DFT results

r2SCAN predicts that Mn₄GeC₂As (P6̄m2) has a total magnetic moment per formula unit of 0.00 μB.

r2SCAN+rVV10 gives AgVCl₆ (Fddd) a total magnetic moment of 0.00 μB/formula unit.

r2SCAN+U predicts that RbBaBiF₆ (Cm) has a net moment per formula unit of 0.00 μB.

r2SCAN+U predicts that LiAgCuCl₄ (Imma) has a net moment of 0.00 μB/formula unit.